Simulation summary

[r2SCAN] YZrNi2 (P21/m, no. 11): phonon-limited electrical resistivity at 300 K in the lowest-resistivity direction = 36.16 μΩ·cm
[PBEsol] In3GeO6 (Cmc21): phonon-limited electrical resistivity at 300 K in the lowest-resistivity direction = 19.48 μΩ·cm, resistivity anisotropy ρ_max/ρ_min = 1.55, electron-phonon resistivity at 77 K in the Ziman approximation = 2.12 μΩ·cm, phonon-limited (1/ρ)(dρ/dT) at T = 300 K = 0.448 % per K, Drude transport lifetime τ_tr at T = 300 K = 20.7 fs, Drude plasma frequency ω_p from PBEsol = 3.07 eV
[r2SCAN] Ti4AlBN2 (P63/mmc): phonon-limited electrical resistivity at 300 K in the lowest-resistivity direction = 27.00 μΩ·cm
[PBEsol] Fe3Rh (Pm-3n, no. 223): phonon-limited electrical resistivity at 300 K in the lowest-resistivity direction = 22.47 μΩ·cm, mean spin polarisation of the phonon-limited current = 46 %, absolute value of the average spin polarisation of the phonon-limited current = 46 %, phonon-limited current spin polarization P, maximized over direction = 46 %
[r2SCAN] RbIn (R-3m, no. 166): phonon-limited electrical resistivity at 300 K in the lowest-resistivity direction = 64.71 μΩ·cm
[PBEsol] Mg2HfB6 (P6/mmm, no. 191): phonon-limited electrical resistivity at 300 K in the lowest-resistivity direction = 8.70 μΩ·cm, resistivity anisotropy ρ_max/ρ_min = 1.75, electron-phonon resistivity at 77 K in the Ziman approximation = 0.40 μΩ·cm, phonon-limited (1/ρ)(dρ/dT) at T = 300 K = 0.582 % per K, Drude transport lifetime τ_tr at T = 300 K = 18.1 fs, Drude plasma frequency ω_p from PBEsol = 5.16 eV